| Crystal | Symmetry | Theory | Result |
|---|---|---|---|
| NaKC₂ | No. 59 | DFT (LDA) | unit cell volume (8 atoms) 145.4 Å³ |
| KB₂NbO₆ | No. 148 | DFT-r2SCAN | cell volume (hexagonal axes) 375.9 Å³; number of atoms in the cell 30; volume per atom 12.53 Å³ |
| Pt₃Na₂Se₄ | No. 69 | DFT-PBEsol | volume of the conventional unit cell (36 atoms) 810.3 Å³ |
| Al₂ZrGe | No. 139 | OFR2 | volume of the conventional unit cell (8 atoms) 137.1 Å³ |
| CsCdP | P4/nmm | r²SCAN+rVV10 | conventional cell volume (6 atoms) 174.2 Å³ |
| Hf₅N₄ | No. 87 | MACE-MPA-0 (machine-learned potential) | cell volume V 232.7 Å³; number of atoms in the cell 18 |
| SrSbO₃ | No. 148 | HSEsol | volume of the conventional unit cell (hexagonal axes, 30 atoms) 418.8 Å³; volume per atom 13.96 Å³ |
| BiSe₂ | No. 12 | vdW-DF3-opt2 | cell volume (Z = 8) 659.8 Å³ |
| Rb₃As | No. 194 | r²SCAN+rVV10 | volume of the unit cell 333.8 Å³; number of atoms in the cell 8; volume per atom 41.72 Å³ |
| MoPtTe₄ | No. 187 | r²SCAN+rVV10 | volume of the unit cell 155.5 Å³; number of atoms in the cell 6; volume per atom 25.91 Å³ |
| PaCu2Sn | P63/mmc | DFT-r2SCAN | volume of the unit cell 150.5 Å³; number of formula units Z 2 |
| C₁₃H₁₀N₂O₃ | No. 2 | r²SCAN+rVV10 | unit cell volume (Z = 2) 514.6 Å³ |
| SnNiNd | No. 62 | DFT-PBE | volume of the conventional unit cell 262.9 Å³; number of atoms in the cell 12 |
| V₂CAs MAX phase | - | r²SCANh | unit cell volume 92.88 Å³; number of formula units Z 2 |
| Mn5Fe4Rh | P4/mmm | WC | conventional cell volume 113.4 Å³; number of formula units Z 1; volume per atom 11.34 Å³ |
| Sn₃GeSe₈ | No. 10 | DFT (LDA) | unit cell volume 285.0 Å³; number of formula units Z 1 |
| VLi₃O₄ | No. 215 | DFT-r2SCAN | unit cell volume 131.7 Å³; number of formula units Z 1; volume per atom 16.46 Å³ |
| CdMg₅Te₅Se | No. 157 | PET-OMat-S (machine-learned potential) | cell volume 402.0 Å³; number of formula units Z 1; volume per atom 33.50 Å³ |
| In₂Ag₆Au | No. 12 | DFT-PBEsol | unit cell volume 317.6 Å³; number of formula units Z 2 |
| RbKNaSb | P-3m1 | DFT-r2SCAN | unit cell volume (Z = 2) 315.9 Å³ |
| InTe | No. 221 | SCAN | unit cell volume 56.43 Å³; number of formula units Z 1 |
| SnAuSb | No. 198 | OFR2 | unit cell volume (Z = 4) 292.5 Å³; volume per atom 24.38 Å³ |
| In₂Ga₃As₄Sb | No. 44 | DFT-r2SCAN | unit-cell volume 523.7 Å³; number of atoms in the cell 20; volume per atom 26.19 Å³ |
| LiC | No. 71 | DFT-PBEsol | cell volume V (Z = 4) 92.58 Å³ |